Compound  Space group  Functional  Result
rhombohedral ScPuSe2  R-3m  r²SCAN  shortest Sc–Se distance 2.74 Å; shortest Pu–Se distance 2.95 Å
Tb2Ir3Ge5  Ibam  r²SCAN  shortest Ir–Ge distance 2.37 Å; shortest Tb–Ge distance 2.96 Å
orthorhombic K2TlCaBr5  Cmc2_1  r²SCAN+rVV10  shortest Ca–Br distance 2.84 Å; shortest Tl–Br distance 3.14 Å; shortest K–Br distance 3.17 Å
monoclinic PmP3O9  Cc  r²SCAN  shortest P–O distance 1.48 Å; shortest Pm–O distance 2.32 Å
hexagonal Ca2PdSi3  P6/mmm  r²SCAN  nearest-neighbour spacing d(Si–Si) 2.35 Å; shortest Pd–Si distance 2.40 Å; shortest Ca–Si distance 3.16 Å; shortest Ca–Pd distance 3.18 Å
hexagonal YbPdPb  P-62m  r²SCAN  shortest Pd–Pb distance 2.86 Å; shortest Yb–Pd distance 3.07 Å
monoclinic Na3Ca2NpS6  C2/m  r²SCAN  shortest Np–S distance 2.62 Å; shortest Ca–S distance 2.82 Å; shortest Na–S distance 2.86 Å
monoclinic Sr2CoO4  P2_1/c  r²SCAN+U  shortest Co–O distance 1.76 Å; shortest Sr–O distance 2.42 Å
BaSc(AsO4)2  C2/m  r²SCAN  shortest As–O distance 1.67 Å; shortest Sc–O distance 2.08 Å; shortest Ba–O distance 2.79 Å
monoclinic ordered Cs1.5K0.5TlBr3  C2/m  r²SCAN+rVV10  shortest K–Br distance 3.30 Å; shortest Tl–Br distance 3.34 Å; shortest Cs–Br distance 3.56 Å
Na4Bi3InS8  R-3m  r²SCAN  shortest In–S distance 2.69 Å; shortest Bi–S distance 2.82 Å; shortest Na–S distance 2.89 Å
hexagonal Dy2Zn17  P6_3/mmc  r²SCAN  nearest-neighbour spacing d(Zn–Zn) 2.51 Å; shortest Dy–Zn distance 3.03 Å